Simulation summary

| compound | space group | case | measured | method | S(298.15 K) [J/(mol K)] |
|---|---|---|---|---|---|
| trigonal SrGaSnH | P3m1 | - | - | PET-OMAD-S (machine-learned potential) | 129.20 |
| InGaN2 | P3m1 | - | - | PBEsol | 80.56 |
| WC-type molybdenum monocarbide (MoC) | - | P = 10 GPa | MoC (phase not stated) at ambient pressure: standard entropy 36.7 J/(mol K) (298.15 K) | PBEsol | 25.04 |
| trigonal MoHfC2 | P-3m1 | - | - | PET-OMAD-S (machine-learned potential) | 87.76 |
| Rb2PtC2 | P-3m1 | - | - | PET-OMAD-S (machine-learned potential) | 189.90 |
| rhombohedral ScCuO2 | - | - | - | PBEsol | 88.04 |
| AlB2-type HfB2 | P6/mmm | - | standard entropy 10.2 cal/(mol K) (298 K) | LDA | 41.04 |